First-principles data

NaLi3Sr2Te4 (space group Cm) by DFT (r2SCAN) -> lowest optical-branch frequency at the BZ center (negative for an imaginary mode) 52.35 1/cm, average electronic part of the relative permittivity 4.811, directionally averaged long-wavelength refractive index 2.193
BeHgZnTe₃ (space group Imm2) by hybrid DFT (HSE06) -> lowest optical-branch frequency at the BZ center (negative for an imaginary mode) 32.34 1/cm
NaLiSnF₆ (space group P312) by DFT (r2SCAN) -> lowest optical-branch frequency at the BZ center (negative for an imaginary mode) 111.0 1/cm, average electronic part of the relative permittivity 2.057, directionally averaged long-wavelength refractive index 1.434, birefringence Δn (ne − no) 0.003
Sr₂Bi₂O₇ (space group Imma), -0.8% [001] uniaxial strain by DFT-PBEsol -> lowest optical-branch frequency at the BZ center (negative for an imaginary mode) 38.49 1/cm
MgZrNi₂ (space group Fm3̄m), +0.75% [001]/[110] shear strain by EAM (force field) -> lowest optical-branch frequency at the BZ center (negative for an imaginary mode) 166.6 1/cm
LaIrH₆ (space group R3̄m) by r²SCAN+D3(BJ) -> lowest optical-branch frequency at the BZ center (negative for an imaginary mode) 74.68 1/cm, average electronic part of the relative permittivity 6.233, directionally averaged long-wavelength refractive index 2.497, birefringence Δn (ne − no) 0.022
Hf₂Ti₂P (space group P3̄m1) by DFT (r2SCAN) -> lowest optical-branch frequency at the BZ center (negative for an imaginary mode) 86.66 1/cm
HfIrGa (space group F4̄3m) by vdW-DF2 -> lowest optical-branch frequency at the BZ center (negative for an imaginary mode) 101.0 1/cm
SrTa₂S₅O (space group Cm) by DFT-PBEsol -> lowest optical-branch frequency at the BZ center (negative for an imaginary mode) -39.27 1/cm
NaLiO (space group F4̄3m) by SOGGA -> lowest optical-branch frequency at the BZ center (negative for an imaginary mode) 293.6 1/cm
Na₂CaSnSTe₃ (space group Cm) by DFT (r2SCAN) -> lowest optical-branch frequency at the BZ center (negative for an imaginary mode) 32.26 1/cm
calcium disilicide (CaSi₂) (space group P6/mmm), in the unit cell of BaSi₂ by PBEsol+U -> lowest optical-branch frequency at the BZ center (negative for an imaginary mode) -174.5 1/cm